| Compound | Symmetry | Method | Result |
|---|---|---|---|
| CdZnTe2 | R3m | bond-order (force field) | unit cell volume (hexagonal axes) 368.1 Å³; number of formula units Z 3 |
| HoCoSi2 | Cmcm | DFT-r2SCAN | unit cell volume (16 atoms) 253.6 Å³ |
| Lu2NbVO8 | I-4m2 | DFT (LDA) | unit cell volume 306.4 Å³; number of formula units Z 2 |
| HfSc5Ru8In2 | P2/m | DFT-PBEsol | unit cell volume (Z = 1) 256.3 Å³; volume per atom 16.02 Å³ |
| HfSnSe4 | Pc | PET-MAD-S 1.6 (machine-learned potential) | unit cell volume (12 atoms) 285.7 Å³ |
| HgZnSeTe | Cm | DFT-PBE | unit cell volume 480.2 Å³; number of atoms in the cell 16; volume per atom 30.01 Å³ |
| As4S3 | R-3m | r2SCAN+D4 | unit cell volume (hexagonal axes, 21 atoms) 456.8 Å³ |
| orthorhombic PdS2 | Pbca | optB86b-vdW | unit cell volume (12 atoms) 229.1 Å³ |
| BiOBr2 | I4/mmm | r2SCAN+rVV10 | unit cell volume 439.8 Å³; number of atoms in the cell 16 |
| Sr2CuO2Cl | R-3m | DFT-r2SCAN | unit cell volume (hexagonal axes) 382.1 Å³; number of atoms in the cell 18; volume per atom 21.23 Å³ |
| TiGe3 | I4/mmm | PET-OMat-S (machine-learned potential) | unit cell volume 137.4 Å³; number of atoms in the cell 8; volume per atom 17.18 Å³ |
| NiSi2 | Fm-3m | PET-OMat-S (machine-learned potential) | unit cell volume 160.1 Å³; number of atoms in the cell 12 |